[r2SCAN meta-GGA] Li3UO4 (I4/mmm): cell volume V (16 atoms) = 167.0 Å³
[SevenNet-l3i5 (machine-learned potential)] CaZnOS (P63mc): volume of the unit cell = 142.0 Å³, number of atoms in the cell = 8
[r2SCAN meta-GGA] ZnPdSc2 (P4/mmm): unit cell volume (4 atoms) = 72.52 Å³
[r2SCAN meta-GGA] hcp Cd (P63/mmc): cell volume V (2 atoms) = 43.59 Å³
[PW91] ZnLi3 (Fm-3m): conventional cell volume (Z = 4) = 263.4 Å³
[r²SCAN+D3(BJ)] CsRbKNaS2 (Pmm2): conventional cell volume (6 atoms) = 188.8 Å³
[r2SCAN meta-GGA] AgAu5Pd6 (P2/m): unit cell volume = 193.5 Å³, number of atoms in the cell = 12
[r2SCAN meta-GGA] WAl2O5 (P-1): cell volume V (32 atoms) = 350.4 Å³
[r²SCAN+rVV10] RhSc3O6 (Ia-3): unit cell volume = 922.4 Å³, number of formula units Z = 8
[r²SCAN+U] MnCuBiGeO6 (Pnma): cell volume V (Z = 4) = 506.8 Å³
[r2SCAN meta-GGA] Pt3PdCo10V2 (Pmm2): cell volume (16 atoms) = 195.2 Å³
[HSE06 hybrid DFT] ZnCuYLa (F-43m): unit cell volume (Z = 4) = 388.2 Å³
[MACE-MPA-0 (machine-learned potential)] Co5Sc (P6/mmm): cell volume (Z = 1) = 78.24 Å³
[r2SCAN meta-GGA] Al3Nb5B (P63/mcm): unit cell volume (Z = 2) = 285.8 Å³, volume per atom = 15.88 Å³
[r²SCAN+rVV10] Rh2SbTe2 (P63/mmc): volume of the conventional unit cell = 220.9 Å³, number of formula units Z = 2
[HSE06 hybrid DFT] Al4SiO4 (Cmc21): volume of the unit cell = 558.6 Å³, number of atoms in the cell = 36
[HISS] AgCu2AlO4 (I-42m): volume of the unit cell = 179.8 Å³, number of atoms in the cell = 16, volume per atom = 11.24 Å³
[DFT (PBEsol)] InGa2N3 (P3m1): unit cell volume (6 atoms) = 76.22 Å³, volume per atom = 12.70 Å³
[DFT (PBE)] Sr2AsH (R-3m): volume of the unit cell (hexagonal axes) = 335.6 Å³, number of formula units Z = 3
[DFT-LDA] 1T-tantalum(IV) selenide: cell volume V = 60.98 Å³, number of atoms in the cell = 3, volume per atom = 20.33 Å³
[HSE12] Al2SiS (I-42d): unit cell volume (Z = 4) = 343.5 Å³, volume per atom = 21.47 Å³
[EAM (force field)] NiPtCoFe3 (P4mm) (remark: doubtful: it relaxed to a cell whose proportions differ from the given one's by over 8%): volume of the conventional unit cell (6 atoms) = 69.41 Å³, volume per atom = 11.57 Å³
[r²SCAN+rVV10] LiInTeSe (I212121): unit-cell volume (Z = 4) = 465.3 Å³
[MACE-MPA-0 (machine-learned potential)] Ga3AlLi4O8 (C2): conventional cell volume = 368.9 Å³, number of formula units Z = 2, volume per atom = 11.53 Å³
[r2SCAN meta-GGA] IrGe2 (I41/acd): conventional cell volume = 788.2 Å³, number of atoms in the cell = 48, volume per atom = 16.42 Å³
[r²SCAN+D4] TiMo5 (C2/m): unit-cell volume = 186.0 Å³, number of atoms in the cell = 12
[rVV10] SnS2 (R-3m): cell volume V (hexagonal axes, Z = 9) = 637.8 Å³, volume per atom = 23.62 Å³
[DFT (PBEsol)] SnCd2S2Te (P3m1): unit cell volume = 138.7 Å³, number of atoms in the cell = 6, volume per atom = 23.12 Å³
[DFT (PBEsol)] CdPbBaO2Br2 (Cm): cell volume (14 atoms) = 334.6 Å³
[DFT (PBEsol)] Ir2LiGe2 (I4/mmm): cell volume V = 168.9 Å³, number of atoms in the cell = 10
[r2SCAN meta-GGA] PtCoF6 (R-3): unit-cell volume (hexagonal axes) = 294.2 Å³, number of formula units Z = 3, volume per atom = 12.26 Å³
[r2SCAN meta-GGA] SnTiCa2PN3 (Pm): unit cell volume = 119.6 Å³, number of formula units Z = 1, volume per atom = 14.95 Å³